Computed values

BEEF-vdW gives ZrAu2 [#65] a cell volume of 115.6 Å³, a number of atoms in the cell of 6 and a volume per atom of 19.26 Å³. r2SCAN predicts that Ca2IrZn6 [#164] has a cell volume (Z = 1) of 160.0 Å³ and a volume per atom of 17.78 Å³. WC gives LiScNiPb [#216] a cell volume of 258.2 Å³ and a number of formula units Z of 4. r2SCAN predicts that CaNi3Se4 [R-3m] has a cell volume (hexagonal axes) of 477.8 Å³, a number of formula units Z of 3 and a volume per atom of 19.91 Å³. HSE06 gives CoCuSn4 [#123] a cell volume (6 atoms) of 122.8 Å³ and a volume per atom of 20.46 Å³. PBEsol gives MnFe2Pd3Ni6 [Pmm2] a cell volume of 142.7 Å³ and a number of formula units Z of 1. rVV10 predicts that PbGeSe3 [P3m1] has a cell volume of 130.8 Å³ and a number of formula units Z of 1. vdW-DF-cx predicts that HfCl4 [I-42m] has a cell volume (Z = 2) of 312.2 Å³. PET-OMat-S+D3(BJ) (machine-learned potential) gives 1T-HfSe2 a cell volume (3 atoms) of 72.81 Å³. PET-OMat-S (machine-learned potential) predicts that Ba2GaTe4 [#11] has a cell volume (14 atoms) of 533.0 Å³ and a volume per atom of 38.07 Å³. SG4 gives ordered BeSn0.5Si0.5P2 [#82] a cell volume of 284.1 Å³ and a number of atoms in the cell of 16. rigid-ion Morse (force field) gives GeSi2O6 [#5] a cell volume of 247.4 Å³ and a number of formula units Z of 2. HSE06+D3 gives Mg2ScAl5Te5S6 [R-3m] a cell volume (hexagonal axes, Z = 6) of 2792 Å³. PBEsol predicts that Ta3Nb2Rh [#123] has a cell volume (Z = 1) of 101.4 Å³. PET-OMat-S (machine-learned potential) predicts that MgAu2Bi [#123] has a cell volume (4 atoms) of 85.22 Å³. PBEsol+D3(BJ)-ATM gives Mg2Sc2N2SO [#139] a cell volume of 190.7 Å³ and a number of formula units Z of 2.